DFT results

| Formula | Symmetry | Theory | Remark | Result |
|---|---|---|---|---|
| SnMg2S4 | Pnma | r2SCAN+rVV10 | - | magnetic moment 0.00 μB/formula unit |
| Fe6HfSi4P2 | Immm | r²SCAN | - | magnetic moment per formula unit 0.00 μB |
| SnZr2 | P6_3/mmc | r²SCAN | - | total magnetic moment 0.00 μB/formula unit |
| RuMgCa4 | F-43m | r²SCAN | - | magnetic moment 0.00 μB/formula unit |
| La2CuTcO6 | P21/c | r²SCAN | - | magnetic moment 0.00 μB per formula unit |
| Re2Cr2Sr3O12 | P-4m2 | r²SCAN | - | total magnetic moment per formula unit 4.00 μ_B |
| InZn3La | Cmme | r2SCAN+rVV10 | - | net moment per formula unit 0.00 μB |
| Ni(BF4)F | C2/c | r²SCAN | - | net magnetic moment 0.00 μB/formula unit |
| TiLi2KCl6 | P-1 | r2SCAN+U+rVV10 | - | total magnetic moment per formula unit 1.0 μ_B |
| Fe2Zn3Ba4Si3O16 | P2_1 | r²SCAN | - | net moment 0.00 μB/formula unit |
| Mn2Cu2Rb2TeS3 | C2 | GGA-PBEsol | not the ground state | total spin moment per formula unit 10.0 μB |
| ScTi3Ni12 | Im-3m | r²SCAN | - | total spin moment per formula unit 0.00 μB |
| RbSc3O5 | C2/m | r2SCAN+rVV10 | - | magnetic moment 0.00 μB/formula unit |
| Hf2GaB2Bi | Imm2 | GGA-PBEsol | - | net magnetic moment 0.00 μB per formula unit |
| LuO2H | Pnma | GGA-PBEsol | - | magnetic moment 0.00 μB per formula unit |
| MnCoP4 | P2/m | r2SCAN+rVV10 | another spin order may be lower | total spin moment per formula unit 0.99 μB |